When F on O's site in KNb3O8 (Cmcm) (site 8f at 0 0.43 0.56) is calculated with r2SCAN with HSE06 band edges (remark: further charges may be stable), the E_ZPL (hole capture, initial charge 0) is 3.68 eV, the E_rel (h⁺ capture at q = 0) is 0.81 eV, the avg. phonon energy (h⁺ capture at q = 0) is 90 meV, the lower limit on the Huang–Rhys factor for hole capture by a center of charge 0 is 9.1, the classical barrier for nonradiative hole capture in charge state 0 is 2.52 eV and the luminescence peak if a centre of charge 0 captures a hole radiatively is 2.86 eV.
When the V_{O} defect in rhombohedral LuBi3O6 (R-3) (18f site at (0.02, 0.17, 0.87)) is calculated with r2SCAN with HSE06 band edges (remark: further charges may be stable), the E_ZPL (hole capture, initial charge 0) is 2.24 eV, the E_rel (h⁺ capture at q = 0) is 0.76 eV, the avg. phonon energy (h⁺ capture at q = 0) is 39 meV, the classical barrier for nonradiative hole capture in charge state 0 is 0.72 eV, the luminescence peak if a centre of charge 0 captures a hole radiatively is 1.48 eV and the 300 K emission peak width (FWHM) for capture of a VBM hole by the 0 charge state is 0.51 eV.
We ran hybrid DFT (HSE06) on the Fe_{Ga} defect in gallium(III) nitride (GaN) and found that its E_ZPL (hole capture, initial charge -1) is 2.72 eV, its E_rel (h⁺ capture at q = -1) is 0.52 eV, its avg. phonon energy (h⁺ capture at q = -1) is 77 meV, its lower limit on the Huang–Rhys factor for hole capture by a center of charge -1 is 6.8, its classical barrier for nonradiative hole capture in charge state -1 is 2.31 eV and its luminescence peak if a centre of charge -1 captures a hole radiatively is 2.20 eV.
We ran r2SCAN+rVV10 with HSE06 band edges on Al on Cu's site in Cu2Al2Te3Se (C2) (remark: further charges may be stable) and found that its E_ZPL (hole capture, initial charge 0) is 1.14 eV, its E_rel (h⁺ capture at q = 0) is 0.35 eV, its luminescence peak if a centre of charge 0 captures a hole radiatively is 0.79 eV and its 300 K emission peak width (FWHM) for capture of a VBM hole by the 0 charge state is 0.33 eV.
When the S_{i} defect in rhombohedral Cd4SeS3 (R3m) is calculated with r2SCAN+rVV10 with HSE06 band edges, the zero-phonon line for electron capture in charge state +1 is 1.46 eV, the reorganization energy for electron capture by the q = +1 defect is 0.36 eV, the avg. phonon energy (e⁻ capture at q = +1) is 33 meV, the classical barrier for nonradiative electron capture in the +1 charge state is 0.84 eV, the PL peak position for radiative electron capture by the +1 charge state is 1.10 eV and the PL band width W(300 K) for electron capture by the +1 state is 0.34 eV.
We ran r2SCAN with HSE06 band edges on the Li_{Mg} defect in orthorhombic magnesium germanium nitride (remark: further charges may be stable) and found that its zero-phonon line for electron capture in charge state 0 is 3.11 eV, its reorganization energy for electron capture by the q = 0 defect is 0.74 eV, its avg. phonon energy (e⁻ capture at q = 0) is 60 meV, its lower bound on the Huang–Rhys factor S for electron capture in charge state 0 is 12.3, its classical barrier for nonradiative electron capture in the 0 charge state is 1.90 eV and its PL peak position for radiative electron capture by the 0 charge state is 2.37 eV.
When the Mg_{Cu} defect in cubic Cu6SnWS8 (F-43m) is calculated with r2SCAN with HSE06 band edges (remark: further charges may be stable), the E_ZPL (hole capture, initial charge 0) is 1.07 eV, the E_rel (h⁺ capture at q = 0) is 0.13 eV, the avg. phonon energy (h⁺ capture at q = 0) is 40 meV, the lower limit on the Huang–Rhys factor for hole capture by a center of charge 0 is 3.2, the classical barrier for nonradiative hole capture in charge state 0 is 1.76 eV and the luminescence peak if a centre of charge 0 captures a hole radiatively is 0.94 eV.
We ran r2SCAN+rVV10 with HSE06 band edges on the V_{P} defect in orthorhombic BaCaZnP2 (Cmc21) (site at 0 0.45 0.51, multiplicity 4, Wyckoff letter a) (remark: further charges may be stable) and found that its zero-phonon line for electron capture in charge state +2 is 0.73 eV, its reorganization energy for electron capture by the q = +2 defect is 0.30 eV, its avg. phonon energy (e⁻ capture at q = +2) is 20 meV, its lower bound on the Huang–Rhys factor S for electron capture in charge state +2 is 14.9, its classical barrier for nonradiative electron capture in the +2 charge state is 0.16 eV and its PL peak position for radiative electron capture by the +2 charge state is 0.43 eV.
When the V_{Al} defect in rhombohedral Ga3AlO6 (R-3) is calculated with hybrid DFT (HSE06), the zero-phonon line for electron capture in charge state -2 is 3.25 eV, the reorganization energy for electron capture by the q = -2 defect is 1.37 eV, the avg. phonon energy (e⁻ capture at q = -2) is 61 meV, the lower bound on the Huang–Rhys factor S for electron capture in charge state -2 is 22.7, the classical barrier for nonradiative electron capture in the -2 charge state is 0.64 eV and the PL peak position for radiative electron capture by the -2 charge state is 1.87 eV.
When the Se_{i} defect in cubic Cd4TeSe3 (P-43m) is calculated with r2SCAN+rVV10 with HSE06 band edges, the zero-phonon line for electron capture in charge state +1 is 1.20 eV, the reorganization energy for electron capture by the q = +1 defect is 0.25 eV, the avg. phonon energy (e⁻ capture at q = +1) is 21 meV, the lower bound on the Huang–Rhys factor S for electron capture in charge state +1 is 12.0, the classical barrier for nonradiative electron capture in the +1 charge state is 0.89 eV and the PL peak position for radiative electron capture by the +1 charge state is 0.95 eV.
We ran hybrid DFT (HSE06) on the Au_{i} defect in β-silicon nitride and found that its E_ZPL (hole capture, initial charge 0) is 3.32 eV, its E_rel (h⁺ capture at q = 0) is 0.85 eV, its avg. phonon energy (h⁺ capture at q = 0) is 73 meV, its lower limit on the Huang–Rhys factor for hole capture by a center of charge 0 is 11.7, its classical barrier for nonradiative hole capture in charge state 0 is 1.79 eV and its luminescence peak if a centre of charge 0 captures a hole radiatively is 2.47 eV.
We ran r2SCAN with HSE06 band edges on the F_{S} defect in tetragonal DyPS4 (I41/acd) (32g site at (0.09, 0.11, 0.0)) and found that its zero-phonon line for electron capture in charge state 0 is 1.71 eV, its reorganization energy for electron capture by the q = 0 defect is 0.88 eV, its avg. phonon energy (e⁻ capture at q = 0) is 39 meV, its lower bound on the Huang–Rhys factor S for electron capture in charge state 0 is 22.9, its classical barrier for nonradiative electron capture in the 0 charge state is 0.20 eV and its PL peak position for radiative electron capture by the 0 charge state is 0.83 eV.
We ran r2SCAN with HSE06 band edges on In on S's site in LaInS3 (Pnma) (site 4c at 0.35 0.25 0.51) (remark: further charges may be stable) and found that its E_ZPL (hole capture, initial charge +2) is 1.09 eV, its E_rel (h⁺ capture at q = +2) is 0.42 eV, its avg. phonon energy (h⁺ capture at q = +2) is 21 meV, its lower limit on the Huang–Rhys factor for hole capture by a center of charge +2 is 19.5, its classical barrier for nonradiative hole capture in charge state +2 is 0.27 eV and its luminescence peak if a centre of charge +2 captures a hole radiatively is 0.68 eV.
When the F_{O} defect in β-trilithium phosphate (site at 0 0.82 0.83, multiplicity 2, Wyckoff letter a) is calculated with r2SCAN with HSE06 band edges (remark: further charges may be stable), the E_ZPL (hole capture, initial charge -1) is 5.06 eV, the E_rel (h⁺ capture at q = -1) is 2.08 eV, the avg. phonon energy (h⁺ capture at q = -1) is 75 meV, the classical barrier for nonradiative hole capture in charge state -1 is 1.06 eV, the luminescence peak if a centre of charge -1 captures a hole radiatively is 2.97 eV and the 300 K emission peak width (FWHM) for capture of a VBM hole by the -1 charge state is 0.98 eV.
When Cl on O's site in Nb2O5 (P1) (site 1a at 0.62 0.4 0.85) is calculated with r2SCAN with HSE06 band edges (remark: further charges may be stable), the E_ZPL (hole capture, initial charge 0) is 2.75 eV, the E_rel (h⁺ capture at q = 0) is 0.61 eV, the avg. phonon energy (h⁺ capture at q = 0) is 85 meV, the lower limit on the Huang–Rhys factor for hole capture by a center of charge 0 is 7.1 and the luminescence peak if a centre of charge 0 captures a hole radiatively is 2.15 eV.
When a substitutional In impurity at the Dy site in cubic Dy₂O₃ (Wyck. 8a, frac. coords. 0 0 0) is calculated with r2SCAN with HSE06 band edges, the E_ZPL (hole capture, initial charge -2) is 4.39 eV, the E_rel (h⁺ capture at q = -2) is 1.34 eV, the avg. phonon energy (h⁺ capture at q = -2) is 42 meV, the lower limit on the Huang–Rhys factor for hole capture by a center of charge -2 is 31.6, the classical barrier for nonradiative hole capture in charge state -2 is 1.73 eV and the luminescence peak if a centre of charge -2 captures a hole radiatively is 3.05 eV.
We ran DD-RSH-CAM on the Ni_{Zr} defect in tetragonal zirconium dioxide (ZrO2) (P42/nmc) and found that its zero-phonon line for electron capture in charge state -1 is 4.66 eV, its reorganization energy for electron capture by the q = -1 defect is 1.49 eV, its avg. phonon energy (e⁻ capture at q = -1) is 67 meV, its lower bound on the Huang–Rhys factor S for electron capture in charge state -1 is 22.2, its classical barrier for nonradiative electron capture in the -1 charge state is 1.67 eV and its PL peak position for radiative electron capture by the -1 charge state is 3.16 eV.
When the V_{Li} defect in tetragonal NaLi2CuBr4 (I-42m) is calculated with r2SCAN+rVV10 with HSE06 band edges (remark: further charges may be stable), the zero-phonon line for electron capture in charge state 0 is 2.73 eV, the reorganization energy for electron capture by the q = 0 defect is 0.39 eV, the avg. phonon energy (e⁻ capture at q = 0) is 33 meV, the lower bound on the Huang–Rhys factor S for electron capture in charge state 0 is 11.9, the classical barrier for nonradiative electron capture in the 0 charge state is 3.52 eV and the PL peak position for radiative electron capture by the 0 charge state is 2.34 eV.
We ran r2SCAN with HSE06 band edges on the Co_{Ca} defect in tetragonal SrCaO2 (I41/amd) and found that its zero-phonon line for electron capture in charge state +1 is 3.02 eV, its reorganization energy for electron capture by the q = +1 defect is 1.28 eV, its avg. phonon energy (e⁻ capture at q = +1) is 59 meV, its lower bound on the Huang–Rhys factor S for electron capture in charge state +1 is 21.7, its classical barrier for nonradiative electron capture in the +1 charge state is 0.59 eV and its PL peak position for radiative electron capture by the +1 charge state is 1.74 eV.
When Sb on Sn's site in Ag2ZnSnS4 (I-4) is calculated with r2SCAN with HSE06 band edges, the E_ZPL (hole capture, initial charge 0) is 1.02 eV, the E_rel (h⁺ capture at q = 0) is 0.35 eV, the avg. phonon energy (h⁺ capture at q = 0) is 30 meV, the lower limit on the Huang–Rhys factor for hole capture by a center of charge 0 is 11.7, the classical barrier for nonradiative hole capture in charge state 0 is 0.31 eV and the luminescence peak if a centre of charge 0 captures a hole radiatively is 0.67 eV.
We ran r2SCAN with HSE06 band edges on Nb on Th's site in ThOSe (P4/nmm) and found that its zero-phonon line for electron capture in charge state +1 is 1.05 eV, its reorganization energy for electron capture by the q = +1 defect is 0.74 eV, its avg. phonon energy (e⁻ capture at q = +1) is 24 meV and its lower bound on the Huang–Rhys factor S for electron capture in charge state +1 is 30.6.
When the H_{i} defect in tetragonal BaMo4O8(PO4)2 (I-42m) is calculated with r2SCAN with HSE06 band edges, the E_ZPL (hole capture, initial charge 0) is 2.06 eV, the E_rel (h⁺ capture at q = 0) is 0.60 eV, the avg. phonon energy (h⁺ capture at q = 0) is 85 meV, the lower limit on the Huang–Rhys factor for hole capture by a center of charge 0 is 7.1, the classical barrier for nonradiative hole capture in charge state 0 is 0.89 eV and the luminescence peak if a centre of charge 0 captures a hole radiatively is 1.46 eV.
When the Se_{P} defect in tetragonal zinc diphosphide (8b site (0.01, 0.02, 0.37)) is calculated with r2SCAN with HSE06 band edges, the E_ZPL (hole capture, initial charge 0) is 1.53 eV and the avg. phonon energy (h⁺ capture at q = 0) is 23 meV.
When the H_{i} defect in orthorhombic hafnium trisulfide (HfS3) (Cmcm) is calculated with r2SCAN+rVV10 with HSE06 band edges (remark: further charges may be stable), the E_ZPL (hole capture, initial charge 0) is 0.97 eV and the classical barrier for nonradiative hole capture in charge state 0 is 0.00 eV.